DFT results

CuCrHfS4 (space group Imma), (011) surface, ending in half a plane of Cr over Cu by r2SCAN meta-GGA -> local magnetic moment of the topmost Cr atoms 3.03 μ_B
MnZr(BO3)2 (space group R-3), (01-12) surface, ending in half a plane of O over half a plane of B2O2, half a plane of O and MnZr by r2SCAN+U -> local magnetic moment of the topmost Mn atoms 4.23 μ_B